YCo2P2 in P4/nmm was studied in r²SCAN, where its plasma frequency equals 4.16 eV, its rms Fermi velocity equals 4.54 ×10⁵ m/s, its resistivity times mean free path equals 13.6 ×10⁻¹⁶ Ω m², its lowest plasma frequency equals 2.71 eV, its highest plasma frequency equals 4.72 eV and its resistivity times mean free path along best axis equals 10.6 ×10⁻¹⁶ Ω m².
MgZrAuAg in F-43m was studied in PET-OMat-S (machine-learned potential) (remark: without LO-TO splitting), where its highest zone-center phonon equals 226 cm-1.
Within r²SCAN, Pr2SiO4Te in P21/c is found to have an electron mass (along b) of 1.4 m_e, an electron mass (along c) of 1.4 m_e and an electron mass (normal to the bc plane) of 8.2 m_e.
CsTaOCl4 in C2 was studied in r2SCAN+rVV10, where its energy above hull equals 25 meV/atom, its cohesive energy equals 4.66 eV/atom, its density equals 4.38 g/cm³ and its formation energy with spin-orbit coupling equals -2.201 eV/atom.
Within HSE, Zr2InN in R-3m is found to have a density of states within about 0.2 eV of the Fermi level of 0.337 states/eV per atom and a mean Fermi velocity of 4.814 10⁵ m/s.
Zr6Si2P in P-62m was studied in r²SCAN, where its mean Bader charge (Zr) equals 1.01 e, its mean Bader charge (Si) equals -1.97 e and its mean Bader charge (P) equals -2.12 e.
LaMnRuGe2 in I-4m2 was studied in r²SCAN, where its site moments (La) equals -0.09 μB, its site moments (Mn) equals 3.37 μB, its site moments (Ru) equals -0.22 μB and its site moments (Ge) equals -0.07 μB.
Within PET-OMat-S (machine-learned potential), Ca3S2Te in P-3m1 (-2.25% biaxial strain in the (0001) plane, other dimensions held) (remark: without LO-TO splitting) is found to have a highest zone-center phonon of 300 cm-1.
Within r²SCAN, queitite (Pb4Zn2Si3O11(SO4)) is found to have an elastic constant (C46) of -9.3 GPa.
Within PET-OMAD-S (machine-learned potential), NbMoCuAl3 in R3m is found to have a bulk modulus of 157 GPa.
Zr5Si3Bi in P63/mcm was studied in r²SCAN, where its states at the Fermi level equals 0.38 per eV per atom.
FeRh2In in P4/mmm (under uniaxial strain of -4.5% in the [100] direction) was studied in MACE-MPA-0 (machine-learned potential), where its lowest optical phonon at the zone centre (negative if imaginary) equals 103.8 cm⁻¹.